First-principles data

Q: What does r2SCAN+SOC give for conduction electrons in trigonal Al2 Ga3 La3 O14 Sn1 (space group P321, trigonal)?
A: The Seebeck coefficient at 600 K and a carrier concentration of 1e+18 cm⁻³ is -485 μV K⁻¹, the Seebeck coefficient at 600 K and a carrier concentration of 1e+19 cm⁻³ is -290 μV K⁻¹ and the Seebeck coefficient at 600 K and a carrier concentration of 1e+20 cm⁻³ is -118 μV K⁻¹.

Q: What does HSE06+SOC give for conduction electrons in tetragonal CsAgCl₂?
A: The Seebeck coefficient at 600 K and a carrier concentration of 1e+18 cm⁻³ is -452 μV K⁻¹, the Seebeck coefficient at 600 K and a carrier concentration of 1e+19 cm⁻³ is -259 μV K⁻¹ and the Seebeck coefficient at 600 K and a carrier concentration of 1e+20 cm⁻³ is -97 μV K⁻¹.

Q: What does r2SCAN+SOC give for conduction electrons in hexagonal Cu1 Dy1 Sn1 (space group P6₃/mmc, hexagonal) (remark: The undoped crystal's own electrons and holes change the coefficient by 10 μV/K or more up to 10²¹ per cm³ at 300 K, up to 10²¹ at 600 K and up to 10²¹ at 900 K, and the second set's often at heavier doping and lower temperature too. Those values hang on the overlap, and on giving electrons and holes the same relaxation time. r2SCAN can close a real gap. In the DFT code and without spin-orbit coupling, HSE06 gives these bands no gap)?
A: The Seebeck coefficient at 600 K and a carrier concentration of 1e+18 cm⁻³ is -7 μV K⁻¹, the Seebeck coefficient at 600 K and a carrier concentration of 1e+19 cm⁻³ is -7 μV K⁻¹, the Seebeck coefficient at 600 K and a carrier concentration of 1e+20 cm⁻³ is -7 μV K⁻¹ and the Seebeck coefficient at 600 K and a carrier concentration of 1e+21 cm⁻³ is -8 μV K⁻¹.

Task: estimate the HSE06+SOC result for valence-band holes in orthorhombic Al3 N1 O3 (space group Pnma, orthorhombic).
Answer: Seebeck coefficient at 600 K and a carrier concentration of 1e+18 cm⁻³ 711 μV K⁻¹, Seebeck coefficient at 600 K and a carrier concentration of 1e+19 cm⁻³ 513 μV K⁻¹, Seebeck coefficient at 600 K and a carrier concentration of 1e+20 cm⁻³ 317 μV K⁻¹ and Seebeck coefficient at 600 K and a carrier concentration of 1e+21 cm⁻³ 138 μV K⁻¹

Task: estimate the HSE06+SOC result for valence-band holes in half-Heusler VRuSb (space group F4̄3m, cubic).
Answer: Seebeck coefficient at 600 K and a carrier concentration of 1e+18 cm⁻³ 719 μV K⁻¹, Seebeck coefficient at 600 K and a carrier concentration of 1e+19 cm⁻³ 521 μV K⁻¹, Seebeck coefficient at 600 K and a carrier concentration of 1e+20 cm⁻³ 325 μV K⁻¹ and Seebeck coefficient at 600 K and a carrier concentration of 1e+21 cm⁻³ 148 μV K⁻¹

Task: estimate the HSE06+SOC result for conduction electrons in triclinic Cs2 Ge1 Li2 O4 (space group P1̄, triclinic).
Answer: Seebeck coefficient at 600 K and a carrier concentration of 1e+18 cm⁻³ -470 μV K⁻¹, Seebeck coefficient at 600 K and a carrier concentration of 1e+19 cm⁻³ -276 μV K⁻¹ and Seebeck coefficient at 600 K and a carrier concentration of 1e+20 cm⁻³ -108 μV K⁻¹

Q: What does HSE06+SOC give for conduction electrons in orthorhombic Ca3 S4 Sr1 (space group Cmmm, orthorhombic)?
A: The Seebeck coefficient at 600 K and a carrier concentration of 1e+18 cm⁻³ is -587 μV K⁻¹, the Seebeck coefficient at 600 K and a carrier concentration of 1e+19 cm⁻³ is -389 μV K⁻¹, the Seebeck coefficient at 600 K and a carrier concentration of 1e+20 cm⁻³ is -200 μV K⁻¹ and the Seebeck coefficient at 600 K and a carrier concentration of 1e+21 cm⁻³ is -62 μV K⁻¹.

Q: What does r2SCAN+SOC give for valence-band holes in monoclinic Zn(NO₃)₂·2H₂O (space group P2₁/c, monoclinic)?
A: The Seebeck coefficient at 600 K and a carrier concentration of 1e+18 cm⁻³ is 737 μV K⁻¹, the Seebeck coefficient at 600 K and a carrier concentration of 1e+19 cm⁻³ is 539 μV K⁻¹, the Seebeck coefficient at 600 K and a carrier concentration of 1e+20 cm⁻³ is 341 μV K⁻¹ and the Seebeck coefficient at 600 K and a carrier concentration of 1e+21 cm⁻³ is 152 μV K⁻¹.

Q: What does r2SCAN+SOC give for electrons in SrCa4Te5 (space group I4/mmm)?
A: The Seebeck coefficient at 600 K and a carrier concentration of 1e+18 cm⁻³ is -573 μV K⁻¹, the Seebeck coefficient at 600 K and a carrier concentration of 1e+19 cm⁻³ is -376 μV K⁻¹, the Seebeck coefficient at 600 K and a carrier concentration of 1e+20 cm⁻³ is -187 μV K⁻¹ and the Seebeck coefficient at 600 K and a carrier concentration of 1e+21 cm⁻³ is -57 μV K⁻¹.

Q: What does HSE06+SOC give for valence-band holes in monoclinic Cu1 In1 S3 Sr1 (space group P2₁/m, monoclinic)?
A: The Seebeck coefficient at 600 K and a carrier concentration of 1e+18 cm⁻³ is 675 μV K⁻¹, the Seebeck coefficient at 600 K and a carrier concentration of 1e+19 cm⁻³ is 476 μV K⁻¹, the Seebeck coefficient at 600 K and a carrier concentration of 1e+20 cm⁻³ is 276 μV K⁻¹ and the Seebeck coefficient at 600 K and a carrier concentration of 1e+21 cm⁻³ is 60 μV K⁻¹.

Q: What does HSE06+SOC give for valence-band holes in monoclinic Se1 Te2 Zn3 (space group Cc, monoclinic)?
A: The Seebeck coefficient at 600 K and a carrier concentration of 1e+18 cm⁻³ is 564 μV K⁻¹, the Seebeck coefficient at 600 K and a carrier concentration of 1e+19 cm⁻³ is 368 μV K⁻¹, the Seebeck coefficient at 600 K and a carrier concentration of 1e+20 cm⁻³ is 186 μV K⁻¹ and the Seebeck coefficient at 600 K and a carrier concentration of 1e+21 cm⁻³ is 62 μV K⁻¹.

Task: estimate the HSE06+SOC result for valence-band holes in α-quartz SiO₂ (space group P3₂21, trigonal).
Answer: Seebeck coefficient at 600 K and a carrier concentration of 1e+18 cm⁻³ 854 μV K⁻¹, Seebeck coefficient at 600 K and a carrier concentration of 1e+19 cm⁻³ 656 μV K⁻¹, Seebeck coefficient at 600 K and a carrier concentration of 1e+20 cm⁻³ 457 μV K⁻¹ and Seebeck coefficient at 600 K and a carrier concentration of 1e+21 cm⁻³ 258 μV K⁻¹

Q: What does r2SCAN+SOC give for electrons in Sc2SnTe4 (space group C2/m) (remark: The undoped crystal's own electrons and holes change the coefficient by 10 μV/K or more up to 10¹⁹ per cm³ at 300 K, up to 10²⁰ at 600 K and up to 10²⁰ at 900 K, and the second set's often at heavier doping and lower temperature too. Those values hang on the gap, and on giving electrons and holes the same relaxation time. r2SCAN usually makes a gap too narrow. HSE06 gives these bands a gap of 0.27 eV)?
A: The Seebeck coefficient at 600 K and a carrier concentration of 1e+18 cm⁻³ is -65 μV K⁻¹, the Seebeck coefficient at 600 K and a carrier concentration of 1e+19 cm⁻³ is -93 μV K⁻¹, the Seebeck coefficient at 600 K and a carrier concentration of 1e+20 cm⁻³ is -179 μV K⁻¹ and the Seebeck coefficient at 600 K and a carrier concentration of 1e+21 cm⁻³ is -73 μV K⁻¹.

Q: What does HSE06+SOC give for valence-band holes in hexagonal Ga1 S1 (space group P6̄m2, hexagonal)?
A: The Seebeck coefficient at 600 K and a carrier concentration of 1e+18 cm⁻³ is 577 μV K⁻¹, the Seebeck coefficient at 600 K and a carrier concentration of 1e+19 cm⁻³ is 379 μV K⁻¹ and the Seebeck coefficient at 600 K and a carrier concentration of 1e+20 cm⁻³ is 187 μV K⁻¹.

Q: What does r2SCAN+SOC give for conduction electrons in α-AlF₃?
A: The Seebeck coefficient at 600 K and a carrier concentration of 1e+18 cm⁻³ is -506 μV K⁻¹, the Seebeck coefficient at 600 K and a carrier concentration of 1e+19 cm⁻³ is -310 μV K⁻¹ and the Seebeck coefficient at 600 K and a carrier concentration of 1e+20 cm⁻³ is -133 μV K⁻¹.

Q: What does HSE06+SOC give for conduction electrons in orthorhombic B1 C3 Lu3 (space group Cmcm, orthorhombic)?
A: The Seebeck coefficient at 600 K and a carrier concentration of 1e+18 cm⁻³ is 7 μV K⁻¹, the Seebeck coefficient at 600 K and a carrier concentration of 1e+19 cm⁻³ is 6 μV K⁻¹, the Seebeck coefficient at 600 K and a carrier concentration of 1e+20 cm⁻³ is 4 μV K⁻¹ and the Seebeck coefficient at 600 K and a carrier concentration of 1e+21 cm⁻³ is -23 μV K⁻¹.